Simulation summary

PbTe3 (P4/mmm, #123) by r2SCAN+rVV10 => elastic shear modulus 13.7 GPa, modulus of elasticity 37.6 GPa, Poisson ratio 0.37, volumetric mass density 7.40 g cm⁻³, incompressibility K 49.3 GPa, universal anisotropy index A^U 16
La5AsTe4 (I4/mmm) by r2SCAN+rVV10 (remark: metallic, and in good metals electrons carry most of the heat) => electronic thermal conductivity at room temperature from the Wiedemann–Franz law (r2SCAN) 22 W m-1 K-1, B/G 2.12, longitudinal acoustic velocity 3.96 km s⁻¹, transverse elastic wave velocity v_t 2.13 km s⁻¹, average acoustic velocity 2.38 km s⁻¹, Debye temperature T_D 221 K, glass limit of κ_lat 0.45 W m-1 K-1
Cu2HgSiTe2Se2 (C2) by HSE06 hybrid DFT => calculated bandgap energy 0.8 eV
Tl2BiSbSe4 (Imma) by r2SCAN+rVV10 => atomic volume 29 Å³ per atom